First-principles data

r2SCAN+rVV10 gives Y4SiTe2S (P2/m) an avg. Bader charge (Y) of 1.70 e, an avg. Bader charge (Si) of -2.25 e, an avg. Bader charge (Te) of -1.43 e and an avg. Bader charge (S) of -1.69 e.
DFT-PBEsol gives BaGa2 (I4_1/amd) a cell volume per atom of 27.4 Å³ per atom.
PET-OMat-S+D3(BJ) (machine-learned potential) predicts that In6As5Sb (Pmm2) has a min. optical phonon freq. at Γ (imag. as negative) of 33.08 cm-1, an isotropic average of the lattice thermal conductivity tensor at room temperature of 9.686 W m⁻¹ K⁻¹ and an average lattice thermal conductivity of the isotopically pure crystal at room temperature of 9.704 W m⁻¹ K⁻¹.
DFT-r2SCAN gives Cr2Ni9Sb (P4/mmm) a net magnetic moment μ of 0.42 μ_B/atom.